Computed values

We ran DFT (PBEsol) on C54 titanium disilicide (Fddd) and found that its cell volume V (Z = 8) is 332.2 Å³.
We ran r2SCAN meta-GGA on RbYSe2 (P6_3/mmc) and found that its unit-cell volume (8 atoms) is 245.6 Å³.
When Li4CaSb2 (R-3m) is calculated with PET-MAD-S 1.6 (machine-learned potential), the volume of the conventional unit cell (hexagonal axes, Z = 3) is 459.0 Å³ and the volume per atom is 21.86 Å³.
When RbEu2F8 (C2/m) is calculated with r2SCAN meta-GGA, the volume of the unit cell is 330.0 Å³ and the number of formula units Z is 2.
We ran PET-OMat-S (machine-learned potential) on InNi4Ga3 (R-3m) and found that its cell volume (hexagonal axes, 24 atoms) is 319.3 Å³.
We ran DFT (PBE) on CaCu5 (P6/mmm) and found that its conventional cell volume (6 atoms) is 91.97 Å³.
When Ta2Mo3VC3 (P3m1) is calculated with r2SCAN+D3(BJ), the volume of the conventional unit cell is 112.6 Å³ and the number of formula units Z is 1.
When Al2SiO5 (C2/c) is calculated with r2SCAN meta-GGA, the unit-cell volume (32 atoms) is 290.9 Å³.
We ran r2SCAN meta-GGA on Ti2Pd3In2 (R-3m) and found that its unit cell volume (hexagonal axes) is 378.0 Å³ and its number of formula units Z is 3.
When Zr3TiGe2O12 (C2) is calculated with PBE0, the volume of the unit cell is 754.6 Å³ and the number of formula units Z is 4.
We ran r2SCAN+rVV10 on CsGaS2-mC16 and found that its cell volume is 482.6 Å³, its number of formula units Z is 4 and its volume per atom is 30.16 Å³.
We ran DFT (PBEsol) on YbNi4Cd (F-43m) and found that its volume of the unit cell (Z = 4) is 327.3 Å³.
When In3Al2Sb5 (R3m) is calculated with DFT (PBEsol), the volume of the conventional unit cell (hexagonal axes) is 972.8 Å³ and the number of atoms in the cell is 30.
When rock-salt neptunium antimonide is calculated with DFT (PBEsol), the conventional cell volume (Z = 4) is 229.3 Å³.
We ran r2SCAN meta-GGA on Ni5Ge2 (P6_3cm) and found that its unit cell volume (42 atoms) is 482.2 Å³.
When 1T-platinum disulfide is calculated with MACE-MPA-0+D3(BJ) (machine-learned potential), the volume of the unit cell (Z = 1) is 54.80 Å³ and the volume per atom is 18.27 Å³.
We ran DFT (PBE) on TeO2 (P21/c) and found that its unit cell volume (Z = 4) is 203.9 Å³ and its volume per atom is 16.99 Å³.
We ran DFT (PBEsol) on Hg4Be3Se2Te5 (R3m) and found that its cell volume V (hexagonal axes) is 1154 Å³, its number of atoms in the cell is 42 and its volume per atom is 27.47 Å³.
We ran DFT-LDA on Te2Se (C2) and found that its conventional cell volume (Z = 2) is 172.6 Å³.
We ran rVV10 on Hf2SnS6 (P-3m1) and found that its volume of the unit cell (9 atoms) is 207.3 Å³.
When BaSiS3 (C2/m) is calculated with r2SCAN meta-GGA, the cell volume V is 507.5 Å³ and the number of formula units Z is 4.
When Zn7Ni8SnO16 (R-3m) is calculated with HSE06 hybrid DFT, the unit-cell volume (hexagonal axes) is 942.7 Å³, the number of formula units Z is 3 and the volume per atom is 9.820 Å³.
We ran r2SCAN meta-GGA on Li2AgAsS4 (I-42m) and found that its volume of the conventional unit cell is 333.5 Å³ and its number of formula units Z is 2.
When baddeleyite-type TaNO is calculated with DFT (PBEsol), the unit-cell volume is 127.3 Å³ and the number of formula units Z is 4.